At the r2SCAN meta-GGA level, Eu$_{3}$Ga$_{2}$P$_{4}$ (space group C2/c, monoclinic) shows a unit-cell volume (36 atoms) of 847.4 Å³. At the DFT-LDA level, ferroelectric LiNbO$_{3}$ (space group R3c, rhombohedral) shows a cell volume (hexagonal axes) of 305.0 Å³ and a number of formula units Z of 6. According to rev-vdW-DF2, CdSnPCl (space group P3m1) has a unit-cell volume of 193.6 Å³ and a number of formula units Z of 2. At the HSE06 hybrid DFT level, HfNb$_{6}$Ti (space group Cmmm, orthorhombic) shows a volume of the conventional unit cell of 291.4 Å³ and a number of atoms in the cell of 16. According to r2SCAN meta-GGA, CdGaGeInN$_{4}$ (space group I-4, tetragonal) has a cell volume of 212.0 Å³, a number of atoms in the cell of 16 and a volume per atom of 13.25 Å³. At the r2SCAN meta-GGA level, γ-CuBr (space group F-43m) shows a cell volume of 182.2 Å³ and a number of formula units Z of 4. At the MACE-MPA-0 (machine-learned potential) level, LaPtSn (space group F-43m, cubic) shows a conventional cell volume of 335.8 Å³, a number of atoms in the cell of 12 and a volume per atom of 27.98 Å³. According to r2SCAN+rVV10, ScGeTe3 (space group P21/m) has a unit cell volume of 292.1 Å³ and a number of atoms in the cell of 10. At the vdW-DF3-opt2 level, NbTeSe (space group P3m1) shows a cell volume of 145.9 Å³, a number of formula units Z of 2 and a volume per atom of 24.32 Å³. At the HSEsol level, cubic perovskite Cl$_{3}$CsSn shows a volume of the conventional unit cell of 168.2 Å³ and a number of formula units Z of 1. According to HSE06 hybrid DFT, Ga$_{2}$GeO$_{5}$ (space group Pnnm, orthorhombic) has a unit cell volume (Z = 4) of 394.2 Å³. According to r2SCAN+rVV10, Cl$_{4}$RaSr (space group P4/mmm, tetragonal) has a unit cell volume (6 atoms) of 188.2 Å³ and a volume per atom of 31.37 Å³. According to r2SCAN+D3(BJ)-ATM, Ag$_{3}$AsS$_{4}$ (space group Pmn2$_{1}$, orthorhombic) has a unit-cell volume (Z = 2) of 351.4 Å³. At the r2SCAN+U level, CCoLiO$_{7}$P (space group P2$_{1}$, monoclinic) shows a conventional cell volume (22 atoms) of 249.3 Å³. At the r2SCAN meta-GGA level, SrCu2SiS4 (space group P-42c) shows a volume of the conventional unit cell (Z = 2) of 339.0 Å³. According to r2SCAN meta-GGA, Y4Mg3In14Sn3N24 (space group P3) has a volume of the unit cell (Z = 1) of 721.9 Å³. According to r2SCAN meta-GGA, B$_{4}$Ir$_{4}$Pu (space group P4$_{2}$/n, tetragonal) has a conventional cell volume of 231.3 Å³ and a number of atoms in the cell of 18. According to DFT (PBE), H$_{4}$Mg$_{2}$Ru (space group Cmcm, orthorhombic) has a conventional cell volume (28 atoms) of 284.8 Å³. At the PET-OMAD-S (machine-learned potential) level, MgS$_{2}$Se$_{2}$Zn$_{3}$ (space group P3m1, trigonal) shows a unit cell volume (8 atoms) of 172.7 Å³. According to r2SCAN+D3(BJ), Cu$_{2}$S$_{4}$W (space group P-42m, tetragonal) has a unit-cell volume of 149.8 Å³ and a number of formula units Z of 1. At the r2SCAN meta-GGA level, LaOsSi$_{2}$ (space group P2$_{1}$/m, monoclinic) shows a volume of the unit cell (Z = 2) of 154.4 Å³ and a volume per atom of 19.30 Å³. At the MACE-MPA-0+D3(BJ) (machine-learned potential) level, Bi$_{2}$BrI$_{3}$La$_{2}$O$_{4}$ (space group I4mm, tetragonal) shows a unit cell volume of 572.5 Å³ and a number of formula units Z of 2. According to AM05, Ba$_{2}$GeO$_{4}$ (space group I4/mmm, tetragonal) has a volume of the conventional unit cell of 205.9 Å³ and a number of atoms in the cell of 14. According to r2SCAN meta-GGA, Zr2Nb4C3 (space group P-3m1) has a unit cell volume (Z = 1) of 135.0 Å³ and a volume per atom of 15.00 Å³. At the SevenNet-l3i5 (machine-learned potential) level, MgZn5O6 (space group Cm) shows a unit cell volume (Z = 2) of 297.1 Å³ and a volume per atom of 12.38 Å³. According to PET-MAD-S 1.6+D3(BJ) (machine-learned potential), WZ AlAs has a unit-cell volume (Z = 2) of 90.46 Å³. At the DFT (PBEsol) level, TiRuGa (space group Imma) shows a volume of the unit cell of 178.2 Å³ and a number of formula units Z of 4. At the r2SCAN meta-GGA level, C$_{5}$Si$_{2}$TaTi$_{2}$ (space group P3m1, trigonal) shows a cell volume V (10 atoms) of 122.2 Å³ and a volume per atom of 12.22 Å³. At the DFT (PBE) level, Au$_{2}$OZr$_{6}$ (space group I4/mmm, tetragonal) shows a unit-cell volume (18 atoms) of 349.9 Å³. According to DFT (PBE), CGeSi$_{2}$ (space group Cm, monoclinic) has a unit cell volume of 247.1 Å³, a number of formula units Z of 4 and a volume per atom of 15.44 Å³. At the r2SCAN meta-GGA level, YNiRh (space group P-6m2) shows a volume of the conventional unit cell (3 atoms) of 54.53 Å³ and a volume per atom of 18.18 Å³. According to MACE-MPA-0 (machine-learned potential), Hf2ZrNb3N6 (space group P3m1) has a volume of the conventional unit cell of 137.0 Å³, a number of atoms in the cell of 12 and a volume per atom of 11.42 Å³.